Formula & Symmetry & Method & Remark & Result \\
\hline
HfSnSi2O8 & Cmmm & PBEsol & - & unit cell volume (24 atoms) 240.7 Å³ \\
ReNb & Pm-3m & r2SCAN & - & unit-cell volume 32.48 Å³; number of atoms in the cell 2 \\
PdF4 & P41212 & r2SCAN & - & unit cell volume (20 atoms) 267.4 Å³ \\
RuCoSr2O6 & P4/mbm & PBEsol & - & cell volume (Z = 2) 228.6 Å³ \\
MnSrBaS3 & Cmcm & r²SCAN+rVV10 & - & unit cell volume (24 atoms) 641.0 Å³ \\
Sc2Se3 & Fddd & r²SCAN+rVV10 & - & cell volume V 1910 Å³; number of atoms in the cell 80 \\
Ag & Fm-3m & r2SCAN & - & volume of the conventional unit cell (4 atoms) 69.26 Å³ \\
CsHS & P4/nmm & r2SCAN & - & conventional cell volume 160.7 Å³; number of atoms in the cell 6 \\
Ag3SrO4 & Pm-3n & r2SCAN & - & cell volume (16 atoms) 222.4 Å³ \\
AlBaGe & P6_3/mmc & r²SCAN+rVV10 & - & unit cell volume 168.1 Å³; number of atoms in the cell 6 \\
Mn2Gd2Si5Ge & Amm2 & HSE03 & doubtful & cell volume (20 atoms) 356.8 Å³ \\
Al2PdCuHf2 & C2/m & HSE06 & - & cell volume V 197.2 Å³; number of formula units Z 2 \\
Tc3V4Ta & Im-3m & r2SCAN & - & cell volume V 224.3 Å³; number of atoms in the cell 16 \\
AuCr & P4/mmm & PBE & - & cell volume V (Z = 1) 32.22 Å³ \\
tetragonal TlInSe2 & I4/mcm & r²SCAN+rVV10, at 300 K with vibrations & - & volume of the conventional unit cell 456.6 Å³; number of formula units Z 4 \\
BiIrTb & P6_3mc & r2SCAN & - & unit cell volume 138.4 Å³; number of atoms in the cell 6 \\
Ag2ZnSe2 & P21 & r²SCAN+rVV10 & - & unit cell volume (Z = 4) 421.6 Å³ \\
MoWS3Te & P3m1 & LDA & - & unit cell volume 111.3 Å³; number of atoms in the cell 6 \\
CrTiCuS4 & Imma & SevenNet-0 (machine-learned potential) & - & volume of the unit cell 494.3 Å³; number of formula units Z 4 \\
Mn4BAs2 & I4/mcm & r2SCAN & - & conventional cell volume (Z = 4) 376.3 Å³ \\
TaRuO4 & Cmmm & PET-OMat-S (machine-learned potential) & - & volume of the conventional unit cell (12 atoms) 138.0 Å³ \\
ZrO2 & P4_2/nmc & PBE & - & unit cell volume 69.30 Å³; number of atoms in the cell 6 \\
coronene (C24H12) & - & PET-MAD-S 1.6+D3(BJ) (machine-learned potential) & doubtful: it relaxed to a cell whose proportions differ from the given one's by over 8% & unit cell volume (72 atoms) 692.4 Å³; volume per atom 9.617 Å³ \\
ScY2Se4 & Imma & r²SCAN+rVV10 & - & cell volume V (Z = 4) 699.4 Å³ \\
Cu2BaAs2 & I4/mmm & r2SCAN & - & conventional cell volume (10 atoms) 207.9 Å³ \\
ThY & P-6m2 & r2SCAN & - & unit cell volume 65.24 Å³; number of formula units Z 1; volume per atom 32.62 Å³ \\
AlSbP2Br2 & P2/m & PBEsol & - & volume of the conventional unit cell 140.1 Å³; number of atoms in the cell 6 \\
A15 V3Si & Pm-3n & PBEsol & - & unit cell volume (Z = 2) 100.4 Å³ \\
GaIn2P3 & Imm2 & PBEsol & - & volume of the unit cell 282.1 Å³; number of atoms in the cell 12 \\
CdKRbH4 & Cmcm & r2SCAN & - & conventional cell volume 571.2 Å³; number of formula units Z 4 \\
EuRu2Si2 & I4/mmm & PBEsol & - & unit cell volume (10 atoms) 168.7 Å³ \\
CaGe & Cmcm & r2SCAN & - & unit-cell volume (Z = 4) 197.1 Å³ \\